Calculated properties

Crystal; Symmetry; Case; Functional; Result
SnGeO4; Cmmm; -; AMSET without the carriers' screening of phonons (r2SCAN's bands fitted to HSE06's, with spin-orbit coupling); "AMSET-calculated electron mobility μe at 900 K 26 cm²/Vs; AMSET power factor at 900 K and optimal electron doping 2.7 μW/(cm K²); AMSET thermopower at n = 10¹⁹ cm⁻³ and T = 900 K -238 μV/K; maximum figure of merit zT under electron doping at 900 K using an assumed lattice thermal conductivity 0.20; AMSET electron mobility along the second-best axis at 900 K 25 cm²/Vs; 1/τ_POP (electrons, pure crystal, 900 K) 260.6 per ps"
Ho(TeO3)Cl; #62; for T = 600 K; DFT-r2SCAN; "phonon frequency below which 50% of the heat is carried 42 cm^-1; phonon frequency below which 90% of the heat is carried 197 cm^-1"
Sr2CoPd3Ge4; #115; -; MS-PBEl; "mean density of states in a window of roughly ±0.2 eV centred on EF 0.479 states/eV per atom; spin polarization ratio near the Fermi energy -4.95 %; largest local spin magnetic moment μ_spin 1.367 μB"
CsYMgI6; P312; -; r2SCAN+rVV10; "Cs 5p electron count per atom (filled states) 6.0; band center ε_5p − E_VBM of occupied Cs states -7.22 eV; Y 4d electron count per atom (filled states) 1.7; I 5p electron count per atom (filled states) 5.5; band center ε_5p − E_VBM of occupied I states -1.13 eV"